At the r2SCAN+U level, Rb3UCl7 in Cm shows an energy above hull of 30 meV/atom and a density of 3.24 g/cm³. At the r2SCAN level, Re3Be4B4 in I4/mmm, tetragonal shows a calculated band gap of 0.0 eV.